First-principles data

With EAM (force field), we obtain for TiMo3 in P4/mmm, #123 a volume of the unit cell (4 atoms) of 63.80 Å³ and a volume per atom of 15.95 Å³.
With r2SCAN, we obtain for ZrNb12N in I4/mmm, #139 a cell volume V of 486.1 Å³ and a number of formula units Z of 2.
Calculations on LiC in Immm, #71 with PBEsol yield a volume of the conventional unit cell (Z = 4) of 91.07 Å³.
With PBEsol, we obtain for MgTe in Fm-3m a conventional cell volume of 206.1 Å³ and a number of atoms in the cell of 8.
With r²SCAN+rVV10, we obtain for LiCl3 in Pnma, #62 a cell volume V (Z = 4) of 409.8 Å³.
With optB86b-vdW, we obtain for Zn2ScGaS5 in R3m a unit cell volume (hexagonal axes) of 553.0 Å³ and a number of atoms in the cell of 27.
With LDA, we obtain for Y3AlO in Pm-3m, #221 a unit cell volume of 98.64 Å³ and a number of atoms in the cell of 5.
With PBEsol, we obtain for Cs2LiFeCl6 in Fm-3m, #225 (remark: not the ground state) a unit cell volume of 1000 Å³, a number of formula units Z of 4 and a volume per atom of 25.01 Å³.
With r2SCAN, we obtain for CdAg5 in F-43m, #216 a volume of the conventional unit cell (24 atoms) of 457.2 Å³.
With r2SCAN, we obtain for Sr2GeO4 in I4/mmm a conventional cell volume of 182.6 Å³, a number of formula units Z of 2 and a volume per atom of 13.04 Å³.
With PBE, we obtain for Ta8C5 in R-3m, #166 a unit cell volume (hexagonal axes, 39 atoms) of 516.2 Å³.
With HSE06, we obtain for Al2Se3 in Cc a unit-cell volume (Z = 4) of 509.2 Å³.
Calculations on LaAgBiSb in P4/nmm, #129 with r²SCAN+rVV10 yield a cell volume V (8 atoms) of 218.6 Å³ and a volume per atom of 27.33 Å³.
Calculations on BaSrCeZrO6 in P-1, #2 with r2SCAN yield a cell volume V (20 atoms) of 309.8 Å³.
Calculations on Rb4SnSeCl4 in C2/m, #12 with r²SCAN+rVV10 yield a volume of the unit cell of 1356 Å³ and a number of formula units Z of 4.
With r2SCAN, we obtain for T2-phase Nb5GeB2 a unit-cell volume (32 atoms) of 461.4 Å³.
With LDA, we obtain for NaO in Immm a cell volume V of 98.56 Å³ and a number of atoms in the cell of 8.
With r2SCAN, we obtain for LaRh6Ge4 in P-6m2 a cell volume V of 173.5 Å³ and a number of atoms in the cell of 11.
Calculations on NiAs-type SnCu in P6_3/mmc, #194 with r²SCAN+SOC yield a cell volume (Z = 2) of 74.25 Å³.
Calculations on Al7As5Sb2 in I-4m2 with AM05 yield a volume of the conventional unit cell (28 atoms) of 692.9 Å³.
Calculations on Mg3CdSSeTe2 in Cm, #8 with r²SCAN0+SOC yield a volume of the unit cell of 463.8 Å³, a number of formula units Z of 2 and a volume per atom of 28.99 Å³.
Calculations on InS in Fm-3m, #225 with PET-MAD-S 1.6 (machine-learned potential) yield a conventional cell volume (8 atoms) of 179.1 Å³.
With HSE06+D3(BJ), we obtain for Hf2PtS6 in P-3m1, #164 a cell volume (Z = 1) of 177.8 Å³ and a volume per atom of 19.75 Å³.
Calculations on ZrTi3Mo4Si8 in C2, #5 with MACE-MPA-0 (machine-learned potential) (remark: doubtful: it relaxed to a cell whose proportions differ from the given one's by over 8%) yield a volume of the conventional unit cell of 503.3 Å³ and a number of atoms in the cell of 32.